Calculated properties

formula; space group; theory; result
hafnium zirconium nitride Hf2ZrN4; C2/m; SevenNet-l3i5 (machine-learned potential); "conventional cell volume 189.0 Å³; number of atoms in the cell 14; volume per atom 13.50 Å³"
tantalum niobium carbide Ta2NbC3; I4/mmm; PET-OMAD-S (machine-learned potential); "cell volume V 131.6 Å³; number of atoms in the cell 12"
palladium aluminum germanide PdAlGe; F-43m; r2SCAN; "volume of the unit cell 206.6 Å³; number of formula units Z 4; volume per atom 17.22 Å³"
tin zinc sulfide SnZnS2; R3m; rev-vdW-DF2; "unit cell volume (hexagonal axes, Z = 3) 295.8 Å³; volume per atom 24.65 Å³"
cesium rubidium palladium selenide CsRbPdSe2; C2/m; HSEsol; "volume of the unit cell 598.9 Å³; number of atoms in the cell 20"
CV2; P-3m1; r2SCAN; "cell volume 32.27 Å³; number of atoms in the cell 3"
TiO2; P42/nmc; Buckingham (force field); unit cell volume (6 atoms) 57.42 Å³
scheelite strontium tungstate; -; LDA; "unit cell volume 330.4 Å³; number of formula units Z 4; volume per atom 13.77 Å³"